Calculated properties

According to DFT (PBEsol), rock-salt HfC (Fm-3m) has a cell volume (8 atoms) of 97.66 Å³.
According to MACE-MPA-0 (machine-learned potential), SnGeSi₂O₈ (Immm, #71) has a cell volume of 229.5 Å³, a number of atoms in the cell of 24 and a volume per atom of 9.564 Å³.
According to HSE06+D3(BJ), zinc iodide (ZnI₂) (R3̄m, #166) has a cell volume (hexagonal axes) of 545.7 Å³ and a number of formula units Z of 6.
According to r2SCAN meta-GGA, copper rhenium nitride (CuReN₂) (P6̄m2, #187) has a cell volume (Z = 1) of 42.72 Å³.